First-principles data

AgCo4Ni3 (P3m1), -2.25% biaxial strain in the (0001) plane | PBEsol+DMFT | Sommerfeld coefficient γ 84.96 mJ/(mol K²)
Y3PdO (Cmcm) | r²SCAN | E_above_hull 59 meV atom⁻¹ | E_coh 5.47 eV per atom | DOS at the Fermi level 0.73 per eV per atom | γ_band 8.60 mJ/(mol K²) | ρ 6.22 g/cc
Fe3B (triiron boride) (Pnma, orthorhombic) | PBEsol+DMFT | Sommerfeld coefficient γ 43.92 mJ/(mol K²)
Ti2PtGa (P4/mmm) | r²SCAN | E_above_hull 10 meV atom⁻¹ | E_coh 5.24 eV per atom | DOS at the Fermi level 0.60 per eV per atom | γ_band 5.68 mJ/(mol K²) | ρ 9.64 g/cc | ΔE_f with SOC -0.771 eV per atom
Sr2NiSi3 (Pmm2, orthorhombic) | r²SCAN | E_above_hull 23 meV atom⁻¹ | E_coh 4.25 eV per atom | DOS at the Fermi level 0.35 per eV per atom | γ_band 4.92 mJ/(mol K²) | ρ 3.97 g/cc
NaSr3Be3(BO3)3F4 (R3m) | r²SCAN | C_v(50 K) 67 J/(mol K) | C_v(100 K) 170 J/(mol K) | C_v(200 K) 299 J/(mol K) | C_v(298 K) 380 J/(mol K) | C_v(600 K) 494 J/(mol K) | C_v(1000 K) 540 J/(mol K)
Mg4Rh3Ag (R-3m, rhombohedral) | r²SCAN | E_above_hull 3 meV atom⁻¹ | E_coh 3.70 eV per atom | DOS at the Fermi level 0.37 per eV per atom | γ_band 6.88 mJ/(mol K²) | ρ 6.96 g/cc
SrTiN2 (P4/nmm, tetragonal) | r²SCAN | C_v(50 K) 12.8 J/(mol K) | C_v(100 K) 34.0 J/(mol K) | C_v(200 K) 62.0 J/(mol K) | C_v(298 K) 76.8 J/(mol K) | C_v(600 K) 92.4 J/(mol K) | C_v(1000 K) 97.2 J/(mol K)
Sr4ZnGa2 (I4/mmm, tetragonal) | r²SCAN | E_above_hull 86 meV atom⁻¹ | E_coh 2.31 eV per atom | DOS at the Fermi level 0.57 per eV per atom | γ_band 9.45 mJ/(mol K²) | ρ 3.94 g/cc
non-crystalline Te73Ge17As10 | r2SCAN+rVV10 (remark: a learned potential made the glass) | vibrational entropy at 300 K 5.81 k_B per atom | zero-point energy 19.5 meV atom⁻¹
Sb4Te3 (R-3m) | r2SCAN+rVV10 | 300 K volume 32.64 A^3/atom | density at 300 K 6.32 g/cc | static bulk modulus 31 GPa | inverse compressibility at 0 K 31 GPa | inverse compressibility at 300 K 26 GPa | heat capacity at constant pressure (T = 300 K) 174.3 J/(mol K)
ZnCrO4 (Cmcm) | r²SCAN | C_v(50 K) 17.4 J/(mol K) | C_v(100 K) 49.2 J/(mol K) | C_v(200 K) 88.8 J/(mol K) | C_v(298 K) 109.2 J/(mol K) | C_v(600 K) 135.0 J/(mol K) | C_v(1000 K) 143.4 J/(mol K)
Sc7In (Fm-3m, cubic) | r²SCAN | E_above_hull 99 meV atom⁻¹ | E_coh 3.92 eV per atom | DOS at the Fermi level 0.83 per eV per atom | γ_band 15.68 mJ/(mol K²) | ρ 3.68 g/cc
beta-mercury tetraborate (HgB4O7) | r²SCAN | C_v(50 K) 23 J/(mol K) | C_v(100 K) 48 J/(mol K) | C_v(200 K) 103 J/(mol K) | C_v(298 K) 154 J/(mol K) | C_v(600 K) 240 J/(mol K) | C_v(1000 K) 275 J/(mol K)
Ag3Mg4Mo6O24 (P-1, triclinic) | r²SCAN | E_above_hull 1 meV atom⁻¹ | E_coh 5.27 eV per atom | DOS at the Fermi level 0.23 per eV per atom | γ_band 20.0 mJ/(mol K²) | ρ 4.29 g/cc
Ba5PbI4 (I4/m) | r2SCAN+rVV10 | E_above_hull 0.0 meV atom⁻¹ | E_coh 3.52 eV per atom | DOS at the Fermi level 0.44 per eV per atom | γ_band 10.4 mJ/(mol K²) | ρ 5.37 g/cc | ΔE_f with SOC -1.509 eV per atom
YLuCo4Ge4 (Cmmm) | PBEsol+DMFT | Sommerfeld coefficient γ 18.04 mJ/(mol K²)
Pt2AgSi4 (R-3m, rhombohedral) | r²SCAN | E_above_hull 98 meV atom⁻¹ | E_coh 5.00 eV per atom | DOS at the Fermi level 0.28 per eV per atom | γ_band 4.55 mJ/(mol K²) | ρ 8.58 g/cc | ΔE_f with SOC -0.298 eV per atom
Ca8SnGe2 (C2/m, monoclinic) | r²SCAN | E_above_hull 115 meV atom⁻¹ | E_coh 3.01 eV per atom | DOS at the Fermi level 0.46 per eV per atom | γ_band 11.8 mJ/(mol K²) | ρ 2.79 g/cc | ΔE_f with SOC -0.490 eV per atom
NaBeMnSe3 (Cmcm, orthorhombic) | r²SCAN | E_above_hull 33 meV atom⁻¹ | E_coh 3.57 eV per atom | DOS at the Fermi level 0.23 per eV per atom | γ_band 3.24 mJ/(mol K²) | ρ 4.30 g/cc
AuIn2 (C2/m, monoclinic) | r²SCAN | E_above_hull 87 meV atom⁻¹ | E_coh 2.97 eV per atom | DOS at the Fermi level 0.31 per eV per atom | γ_band 2.22 mJ/(mol K²) | ρ 10.26 g/cc | ΔE_f with SOC -0.236 eV per atom; vs measured: AuIn2 (Fm-3m): Sommerfeld coefficient 3.15 mJ/(mol K²), density 10.3 g/cm³, formation enthalpy -18 kcal/mol (298.15 K)
Ni3Pt12Cu (P4/mmm, tetragonal) | r²SCAN | E_above_hull 12 meV atom⁻¹ | E_coh 5.48 eV per atom | DOS at the Fermi level 1.15 per eV per atom | γ_band 43.4 mJ/(mol K²) | ρ 18.71 g/cc | ΔE_f with SOC -0.088 eV per atom
ScTi3As2 (I4mm, tetragonal) | r²SCAN | E_above_hull 14 meV atom⁻¹ | E_coh 4.99 eV per atom | DOS at the Fermi level 0.57 per eV per atom | γ_band 8.10 mJ/(mol K²) | ρ 5.55 g/cc
V2Mo3Cr (Cmmm) | r²SCAN | E_above_hull 74 meV atom⁻¹ | E_coh 4.99 eV per atom | DOS at the Fermi level 0.52 per eV per atom | γ_band 7.32 mJ/(mol K²) | ρ 8.70 g/cc